DFT results

PtS2 (#166) by r²SCAN+rVV10 -> theoretical lowest direct energy gap with spin–orbit effects 1.24 eV
BaSrAuSb (#216), holes in the valence band by r²SCAN + SOC (remark: The undoped crystal's own electrons and holes change the coefficient by 10 μV/K or more up to 10¹⁹ per cm³ at 900 K, and the second set's often at heavier doping and lower temperature too. Those values hang on the gap, and on giving electrons and holes the same relaxation time. r2SCAN usually makes a gap too narrow. HSE06 gives these bands a gap of 0.85 eV) -> thermopower S with 1e+18 carriers/cm³ at 900 K 139 uV/K, thermopower S with 1e+19 carriers/cm³ at 900 K 468 uV/K, thermopower S with 1e+20 carriers/cm³ at 900 K 306 uV/K, thermopower S with 1e+21 carriers/cm³ at 900 K 132 uV/K